DFT (r2SCAN) run on Ni2HfSi (#194) (remark: the magnetic order is undecided) finished: net moment per formula unit = 0.17 μB
mBEEF run on FeIr2Rh (#119) (remark: other calculations of this phase find no net moment) finished: net moment per formula unit = 3.46 μB
r²SCAN+D4 run on Pt5Bi2Sb4 (#164) finished: net moment per formula unit = 0.00 μB
r²SCAN+SOC run on Fe2O3 (R-3c) (remark: doubtful: the result may owe much to the strain of another method's geometry; other calculations of this phase find no net moment) finished: net moment per formula unit = 8.07 μB
r²SCAN+D4 run on CdTiI6 (#146) finished: net moment per formula unit = 0.00 μB
DFT (r2SCAN) run on LiFe4GaO8 (#160) finished: net moment per formula unit = 10.00 μB
PBEsol+SOC run on Mn2FeAl (#123) (remark: another spin order may be lower) finished: net moment per formula unit = 5.40 μB
r²SCAN+U run on CaCeAlGeO6 (#146) (remark: the magnetic order is undecided) finished: net moment per formula unit = 1.0 μB
DFT (r2SCAN) run on CeZnPO (#166) finished: net moment per formula unit = 0.00 μB
HSE12 run on CuHgO2 (#12) (remark: other calculations of this phase find no net moment) finished: net moment per formula unit = 1.0 μB
r²SCAN+rVV10 run on Mg3Te2Se (#44) finished: net moment per formula unit = 0.00 μB
DFT-PBE run on CrFeNi2P2 (P-62m) (remark: another spin order may be lower) finished: net moment per formula unit = 3.28 μB
DFT (r2SCAN) run on CaDy2Te4 (P2/m) (remark: 4f moments left out) finished: net moment per formula unit = 0.00 μB
PBE+U run on KMgNiF6 (#74) finished: net moment per formula unit = 0.00 μB
DFT (r2SCAN) run on PdPb2 (I4/mcm) finished: net moment per formula unit = 0.00 μB
r²SCAN+U run on PdV4O9 (#85) finished: net moment per formula unit = 0.00 μB